{"formula": "AlB2BiO6", "sg": "P63/m, no. 176", "xc": "DFT-r2SCAN", "unit cell volume [Å³]": 204.8, "number of formula units Z": 2}
{"formula": "W7Nb", "sg": "Pm-3", "xc": "PET-OMAD-S (machine-learned potential)", "unit cell volume (Z = 1) [Å³]": 129.5, "volume per atom [Å³]": 16.18}
{"formula": "Ag2AuIn", "sg": "Fm-3m, no. 225", "xc": "DFT-r2SCAN", "unit cell volume (16 atoms) [Å³]": 295.1}
{"formula": "Rb2BaNb2O7", "sg": "C2/m", "xc": "DFT-r2SCAN", "unit cell volume [Å³]": 372.0, "number of atoms in the cell": 24}
{"formula": "NpSb2", "sg": "P4/nmm, no. 129", "xc": "DFT-PBEsol", "remark": "not the ground state", "unit cell volume (Z = 2) [Å³]": 154.0, "volume per atom [Å³]": 25.67}
{"formula": "Fr2CuAgO4", "sg": "Amm2", "xc": "DFT-r2SCAN", "unit cell volume (Z = 2) [Å³]": 389.2}
{"formula": "CdNb6S8", "sg": "P-3", "xc": "DFT-r2SCAN", "unit cell volume [Å³]": 273.2, "number of formula units Z": 1, "volume per atom [Å³]": 18.21}
{"formula": "ordered Ge0.1Si0.9", "sg": "R3m, no. 160", "xc": "PET-OMat-S (machine-learned potential)", "unit cell volume (hexagonal axes, 30 atoms) [Å³]": 621.0, "volume per atom [Å³]": 20.70}
{"formula": "InNiZnZr2", "sg": "Cmmm, no. 65", "xc": "SevenNet-l3i5 (machine-learned potential)", "unit cell volume (Z = 4) [Å³]": 369.2}
{"formula": "As3Ga4InP2", "sg": "Imm2, no. 44", "xc": "DFT-HSE06", "unit cell volume [Å³]": 457.1, "number of formula units Z": 2}
{"formula": "Li2BeGeSe4", "sg": "I-4", "xc": "DFT-HSE06", "unit cell volume (Z = 2) [Å³]": 344.5}
{"formula": "Cd3Se3TeZn", "sg": "Cm, no. 8", "xc": "Stillinger-Weber (force field)", "unit cell volume [Å³]": 445.6, "number of atoms in the cell": 16}
{"formula": "AgAu4In", "sg": "P2/m, no. 10", "xc": "DFT-HSE06", "unit cell volume [Å³]": 108.9, "number of formula units Z": 1}
{"formula": "AlAuV2", "sg": "I4/mmm, no. 139", "xc": "DFT-r2SCAN", "unit cell volume (8 atoms) [Å³]": 118.9, "volume per atom [Å³]": 14.86}
{"formula": "tetragonal SiS2", "sg": "I-42d", "xc": "DFT-r2SCAN", "unit cell volume [Å³]": 268.1, "number of atoms in the cell": 12, "volume per atom [Å³]": 22.34}
{"formula": "Cu5Ni", "sg": "P-6m2, no. 187", "xc": "DFT-r2SCAN", "unit cell volume (Z = 1) [Å³]": 67.47}
{"formula": "BiInSe3", "sg": "Pnma, no. 62", "xc": "r2SCAN+rVV10", "unit cell volume (20 atoms) [Å³]": 547.0}
{"formula": "PtSSe", "sg": "C2", "xc": "PBE+D3(BJ)", "unit cell volume [Å³]": 448.3, "number of formula units Z": 8}
{"formula": "MgBe2Te2Se", "sg": "P3m1", "xc": "r2SCAN+rVV10", "unit cell volume (12 atoms) [Å³]": 283.9}
{"formula": "CuGa2AsSe2", "sg": "I-4m2", "xc": "PET-MAD-S 1.6 (machine-learned potential)", "unit cell volume [Å³]": 267.0, "number of atoms in the cell": 12}
{"formula": "Ni2O5PdSn", "sg": "Cm, no. 8", "xc": "r2SCAN+U+rVV10", "unit cell volume (18 atoms) [Å³]": 221.6}
{"formula": "B4MnSc", "sg": "P6/mmm, no. 191", "xc": "DFT-r2SCAN", "unit cell volume [Å³]": 52.86, "number of atoms in the cell": 6}
{"formula": "Pb3C2Ge", "sg": "C2221", "xc": "MACE-MPA-0 (machine-learned potential)", "unit cell volume (24 atoms) [Å³]": 545.4, "volume per atom [Å³]": 22.72}
{"formula": "CaCl6Ti", "sg": "R-3m, no. 166", "xc": "WC", "remark": "doubtful: it relaxed to a cell whose proportions differ from the given one's by over 8%", "unit cell volume (hexagonal axes, 24 atoms) [Å³]": 770.5}